Task: estimate the r²SCAN+rVV10 and r²SCAN result for BiN2F5 [#71].
Answer: Fröhlich polaron constant α of conduction electrons 5.86 and effective longitudinal optical phonon frequency 32 meV

Q: What does r²SCAN+U give for BiCr2TiO8 [Cmmm]?
A: The E_f is -2.08 eV/atom.

Task: estimate the r²SCAN+rVV10 result for HfZrTi2S8 [#156].
Answer: volume 21.0 Å^3/atom

Task: estimate the DFT-r2SCAN result for TiTa6C3S6 [C2/m].
Answer: titanium electric field gradient (V_zz) 1.43 ×10²¹ V/m², EFG asymmetry parameter η at the Ti site 0.13, modulus of the titanium nuclear quadrupole coupling e²Qq/h 8.54 MHz and highest-frequency Ti NQR line 1.83 MHz